Calculated properties

lithium (Fm3̄m, cubic) by r²SCAN → electron phonon coupling lambda 0.37, superconducting temperature 0.16 K, superconducting temperature anisotropic 0.17 K, superconducting temperature by McMillan's formula 0.20 K, superconducting temperature by Allen and Dynes formula 0.20 K, superconducting gap 0.024 meV; vs measured: Li (phase not stated): electron–phonon coupling constant = 0.41 (empirical, from tunnelling, Tc and specific heat), superconducting temperature = 0.0004 K (approximate, ambient pressure)
bcc magnesium by r²SCAN → electron phonon coupling lambda 0.43, superconducting temperature 0.10 K, superconducting temperature anisotropic 0.15 K, superconducting temperature by McMillan's formula 0.21 K, superconducting temperature by Allen and Dynes formula 0.22 K, superconducting gap 0.016 meV; vs measured: Mg (P63/mmc): electron–phonon coupling constant = 0.35 (recommended thermodynamic lambda)
ThNi₂H₂ (P6/mmm, hexagonal) by r²SCAN → electron phonon coupling lambda 0.52, three lowest branches share of lambda 45 %, superconducting temperature 1.3 K, superconducting temperature anisotropic 1.6 K, superconducting temperature by McMillan's formula 1.8 K, superconducting temperature by Allen and Dynes formula 1.9 K
YPd₂Al (P6₃/mmc, hexagonal) by r²SCAN → electron phonon coupling lambda 0.38, three lowest branches share of lambda 23 %, superconducting temperature 0.18 K, superconducting temperature anisotropic 0.22 K, superconducting temperature by McMillan's formula 0.21 K, superconducting temperature by Allen and Dynes formula 0.22 K